Simulation summary

LaNiZn4 in P-6m2 / DFT (r2SCAN) / absorption of a small sphere in water (400 to 700 nm): 17 μm²/μm³ / absorption of a small sphere in water (700 to 1350 nm): 6.1 μm²/μm³
TaMoAu in P2_1/m / DFT (r2SCAN) / absorption of a small sphere in water (400 to 700 nm): 7.8 μm²/μm³ / absorption of a small sphere in water (700 to 1350 nm): 3.7 μm²/μm³
Er4Rh7Sb6 in Im-3m / DFT (r2SCAN) / absorption of a small sphere in water (400 to 700 nm): 16 μm²/μm³ / absorption of a small sphere in water (700 to 1350 nm): 4.9 μm²/μm³
TaRu3 in Pnma / DFT (r2SCAN) / absorption of a small sphere in water (400 to 700 nm): 7.6 μm²/μm³ / absorption of a small sphere in water (700 to 1350 nm): 2.6 μm²/μm³